Dy2Au2In (P4/mbm); r²SCAN; electrons per atom (filled shells, Dy 5d): 2.2; band centre from the Fermi level (filled shells, Dy 5d): -2.71 eV; electrons per atom (filled shells, Au 5d): 9.5; band centre from the Fermi level (filled shells, Au 5d): -5.25 eV; electrons per atom (filled shells, In 5s): 1.2; band centre from the Fermi level (filled shells, In 5s): -5.58 eV
monoclinic Sr2AgSbO6 (P21/c, no. 14); r²SCAN; rms displacement along one axis at 0 K (Ag): 0.033 Å; rms displacement along one axis at 0 K (Sr): 0.041 Å; rms displacement along one axis at 0 K (Sb): 0.030 Å; rms displacement along one axis at 0 K (O): 0.059 Å
MgCo2(PO4)2 (P21/c); r²SCAN+U; formation energy: -2.35 eV/atom
tetragonal Cd5SSe4 (I-4, no. 82); HSE; calculated band gap: 1.61 eV
Mg14CoCrO16 (Pmmm); r²SCAN+U; mean Bader charge (Mg): 1.74 e; mean Bader charge (Co): 0.93 e; mean Bader charge (Cr): 1.67 e; mean Bader charge (O): -1.69 e
orthorhombic MgSe2 (Pnnm, no. 58); r²SCAN; highest phonon frequency: 306 cm-1; highest longitudinal phonon frequency at gamma: 306 cm-1; mean phonon frequency: 168 cm-1; Debye temperature of the mean phonon frequency: 322 K; widest phonon gap: 43 cm-1; zero point energy: 31.2 meV/atom
triclinic ZnCdHgO3 (P1, no. 1); MACE-MPA-0+D3(BJ) (machine-learned potential); transverse speed of sound in a polycrystal: 1.496 km/s; elastic Debye temperature: 203.4 K
triclinic Rb2Li2SiO4 (P-1, no. 2), cerium at the lithium position (Ce(Li)), site 2i at 0.2 0.59 0.42; r²SCAN with HSE06 band edges; zero phonon line (hole capture at charge +1): 4.06 eV
MnIr(101) (P4/mmm) on a Pt3Si(110) (C2/m) substrate; r²SCAN+rVV10; work of separation: 4.44 J/m²; shortest distance across: 2.42 Å; contact potential: -0.63 eV
tetragonal Y3Pd12Ag (P4/mmm, no. 123); HSE; density of states within about 0.4 eV of the Fermi level: 0.400 states/eV per atom
monoclinic TlCuOsO5 (C2/c, no. 15); r²SCAN; volume: 13.5 Å³/atom
tetragonal Ni6GaGe (P4/mmm, no. 123); r²SCAN+SOC; magnetic anisotropy energy: 0.0004 meV per magnetic atom; spin magnetisation: 0.17 T
trigonal SrNbVO6 (P3, no. 143), conduction electrons; r²SCAN+SOC (remark: The electrons are so heavy that they may hop rather than move in bands, which the calculation assumes); Seebeck coefficient at 300 K (doping 1e+18 per cm³): -820 μV/K; Seebeck coefficient at 300 K (doping 1e+19 per cm³): -622 μV/K; Seebeck coefficient at 300 K (doping 1e+20 per cm³): -424 μV/K; Seebeck coefficient at 300 K (doping 1e+21 per cm³): -223 μV/K
Fr2NpBr6 (Fm-3m); r²SCAN+rVV10 shifted to the HSE06 gap; refractive index at long wavelengths: 1.83; electronic permittivity: 3.34; refractive index at 589 nm: 1.87; Abbe number: 27; onset of direct absorption at 1 per μm: 3.42 eV; calculated onset above band gap: 0.16 eV
tetragonal LiZr3In4 (P4/mmm, no. 123); isotropic Eliashberg theory in r²SCAN; superconducting temperature by isotropic Eliashberg theory: 0.0 K
orthorhombic Hf2TaGe6 (C222, no. 21); MS0 (remark: doubtful: it includes the strain energy of another functional's geometry); formation energy: -0.43 eV/atom